r2SCAN gives a substitutional Au impurity at the Pb site in beta-PbO<sub>2</sub> (sublattice concentration 1/8) a substitution energy of 3.47 eV.
r2SCAN gives CuCo<sub>4</sub>Nb<sub>3</sub>Ti<sub>2</sub>Ge<sub>5</sub> in R3m a net magnetic moment of 0.00 μB per atom.
r2SCAN gives Al<sub>3</sub>LiSiAs<sub>2</sub> in P3m1 a calculated least direct gap of 1.49 eV.
r2SCAN+rVV10 gives In<sub>5</sub>Te<sub>6</sub> in C2/m an interband ε2 (3 eV) of 15 and an interband ε2 (5 eV) of 7.9.
AM05 predicts that a substitutional Sn impurity at the Ga site in GaCoRuGe in F-43m (sublattice concentration 1/8) (remark: doubtful: it includes the strain energy of another functional's geometry) has a substitution energy of 1.36 eV.
HSE06 gives Ni6CoMn8O23F in P1 a calculated band gap of 2.29 eV.
r2SCAN gives V5FeRu6 in Cmmm a field gradient Vzz (Fe) of 0.39 ×10²¹ V/m² and a field gradient's asymmetry (Fe) of 0.92.
r2SCAN predicts that Sn<sub>4</sub>Ca<sub>5</sub> in C2/m has a states at the Fermi level of 0.34 per eV per atom.